Computed values

## AlInP2 (space group P-4m2)
HSE06 results
remark: doubtful: it includes the strain energy of another functional's geometry
energy relative to the composition-weighted average of InP and AlP in their F4̄3m forms: 14.86 meV/atom